CsYS₂ in P6₃/mmc, #194 (temperature: 300) was studied in r2SCAN, where its maximum directional lattice thermal conductivity at 300 K from the Boltzmann transport equation with r2SCAN equals 4.33 W/(m·K), its lattice thermal conductivity along the least conductive direction at 300 K (r2SCAN) equals 2.76 W/(m·K), its κL,max/κL,min (r2SCAN, 300 K) equals 1.6, its directionally averaged lattice thermal conductivity κl at 300 K for a monoisotopic composition (Peierls–Boltzmann equation, r2SCAN) equals 3.82 W/(m·K), its mean phonon Γ/ω (r2SCAN, 300 K) equals 1.4 % and its τ_4ph⁻¹/τ_tot⁻¹ for heat-carrying modes (r2SCAN-BTE, T = 300 K) equals 9 %.
Within r2SCAN, Rb3CuAg2P2 in C2/m (temperature: 300) is found to have a maximum directional lattice thermal conductivity at 300 K from the Boltzmann transport equation with r2SCAN of 0.89 W/(m·K), a r2SCAN BTE phonon thermal conductivity κph in the direction of poorest heat conduction at 300 K of 0.78 W/(m·K), a κL,max/κL,min at 300 K (r2SCAN, BTE) of 1.13, a directionally averaged lattice thermal conductivity κl at 300 K for a monoisotopic composition (Peierls–Boltzmann equation, r2SCAN) of 0.85 W/(m·K), a mean phonon Γ/ω (r2SCAN, 300 K) of 3.8 % and a r2SCAN coherence fraction κC/(κP + κC) at 300 K of 15 %.